Simulation summary

Within SOGGA, Fe3As (Pm-3n, #223) is found to have a conventional cell volume (8 atoms) of 92.30 Å³.
Within r²SCAN, HgInAsSe (R3m) is found to have a conventional cell volume (hexagonal axes, Z = 3) of 348.0 Å³.